Calculated properties

Crystal & Space group & Functional & Remark & Result \\
\hline
Co9Al2Ga & Immm & hybrid DFT (HSE06) & doubtful: the cell isn't fully relaxed & volume 12 Å³ per atom \\
La2IrGe3 & P6/mmm & DFT (r2SCAN) & - & electrons per atom (filled shells, Ge 4s) 1.3; band centre from the Fermi level (filled shells, Ge 4s) -8.99 eV; electrons per atom (filled shells, Ge 4p) 2.8; band centre from the Fermi level (filled shells, Ge 4p) -3.09 eV \\